Computed values

r²SCAN run on Ga4Au3Sr (P4/mmm, No. 123) finished: volume = 20.6 Å³ per atom
r²SCAN with HSE06 band edges run on wurtzite AlN (P63mc), Co on Al's site finished: transition level above valence band (-1/-2) = 5.40 eV, transition level below conduction band (-1/-2) = 0.20 eV
r²SCAN with HSE06 band edges run on BeCdS2 (Pna2_1, No. 33), Cd vacancy, growth conditions most conducive to defect formation (remark: further charges may be stable) finished: formation energy with Fermi level in mid gap = 1.08 eV
r²SCAN+rVV10 run on C3H10Br3HgN (P2_1/c, No. 14) finished: electrons per atom (filled shells, C 2p) = 3.1, band centre from the valence band top (filled shells, C 2p) = -4.91 eV, electrons per atom (filled shells, Br 4p) = 5.6, band centre from the valence band top (filled shells, Br 4p) = -0.98 eV